| formula | space group | theory | result |
|---|---|---|---|
| ScSb3Se6 | R-3m | rev-vdW-DF2 | cell volume V (hexagonal axes, 60 atoms) 1591 Å³; volume per atom 26.52 Å³ |
| AuCuAg | P3m1, No. 156 | vdW-DF-cx | cell volume V 45.96 Å³; number of atoms in the cell 3; volume per atom 15.32 Å³ |
| Ba4Ir4CdTl | Pmmm, No. 47 | r2SCAN | cell volume V (Z = 1) 269.5 Å³ |
| Cs2ZnSi | Cmcm, No. 63 | HSE06 | cell volume V 621.9 Å³; number of atoms in the cell 16 |